DFT results

## rock-salt ZrC in Fm-3m
PBEsol, quasi-harmonic to first order, at constant pressure results
Cp at 300 K (PBEsol): 38.0 J/(mol K)
observed: heat capacity = 37.8 J/(mol K) (B1)

## Mg(ClO4)2 in P2_1/c
PBEsol, quasi-harmonic to first order, at constant pressure, with the electrons' part, if any results
Cp at 300 K (PBEsol): 183 J/(mol K)

## YB12 in Fm-3m
PBEsol, quasi-harmonic to first order, at constant pressure, with the electrons' part, if any results
Cp at 300 K (PBEsol): 170 J/(mol K)

## Sc3SnB in Pm-3m
PBEsol, quasi-harmonic to first order, at constant pressure, with the electrons' part, if any results
Cp at 300 K (PBEsol): 110.5 J/(mol K)